copper gallium telluride (CuGaTe₂) (P3m1) by r2SCAN+rVV10 → bulk modulus K 54 GPa [experimental value: CuGaTe2 (chalcopyrite, I-42d): bulk modulus 44 GPa]
TlPd₇ (Fm3̄m) by DFT (PBEsol) → bulk modulus K 184 GPa
Au₄Ag₄Pd (I4/mmm) by r2SCAN meta-GGA → bulk modulus K 134 GPa
Mn2Pd3CuIn2 (R3m) by r2SCAN meta-GGA → bulk modulus K 129 GPa
zincblende aluminum arsenide by r2SCAN meta-GGA → bulk modulus K 76 GPa [experimental value: bulk modulus 77 GPa (zincblende)]
Cs₃In₃P₄O₁₆ (C2/c) by r2SCAN meta-GGA → bulk modulus K 59 GPa
trifluorosulfonium tetrafluoroborate ((SF₃)(BF₄)) (P23) by r2SCAN+rVV10 → bulk modulus K 8 GPa
Al₃Cu₂IrZrHf₂ (Amm2) by r2SCAN meta-GGA → bulk modulus K 150 GPa
Re₂KCs₃N₆ (C2/m) by r2SCAN meta-GGA → bulk modulus K 27 GPa
CuPd₄Mo (Pmmm) by r2SCAN meta-GGA → bulk modulus K 203 GPa
CuTiSi₂ (P4/nmm) by PET-OMat-S (machine-learned potential) → bulk modulus K 129 GPa
AlZn₂LiSe₄ (I4̄) by DFT (PBEsol) → bulk modulus K 53 GPa